First-principles data

With PBEsol, we obtain for Na2LiRhCl6 in R3 an elastic stiffness coefficient c33 of 21.27 GPa, an elastic stiffness coefficient c44 of 6.03 GPa, a Hill-averaged Poisson ratio of 0.266, an aggregate compressional wave velocity V_P of 3.250 km/s, a polycrystalline transverse sound velocity of 1.835 km/s and a Θ_D (elastic) of 211.9 K.
With PBEsol, we obtain for VW2Si6 in I4/mmm an elastic stiffness coefficient c33 of 513.5 GPa, an elastic stiffness coefficient c44 of 214.2 GPa, a Hill-averaged Poisson ratio of 0.175, an aggregate compressional wave velocity V_P of 7.412 km/s, a polycrystalline transverse sound velocity of 4.650 km/s and a Θ_D (elastic) of 647.0 K.
Calculations on rutile cobalt(II) fluoride with MS2 yield an elastic stiffness coefficient c33 of 202 GPa, an elastic stiffness coefficient c44 of 36.6 GPa and an elastic stiffness coefficient c66 of 87.4 GPa.
Calculations on cerium dialuminide (CeAl₂) in #227 with vdW-DF-cx yield an elastic stiffness coefficient c33 of 165 GPa, an elastic stiffness coefficient c44 of 41.3 GPa and an elastic stiffness coefficient c66 of 41.3 GPa.